Calculated properties

Formula	Space group	System	Method	V_F diffusion barrier E<sub>mig</sub> for transport in all three directions at the HSE06 level [eV]
tetragonal ZnCo<sub>2</sub>F<sub>6</sub>	P4<sub>2</sub>/mnm, #136	ion: F, by: vacancy, directions: 3	HSE06 (on a learned potential's structures, which DFT didn't relax again where its forces were small, with any size correction from that potential's own relaxations, and in HSE06's lattice)	0.64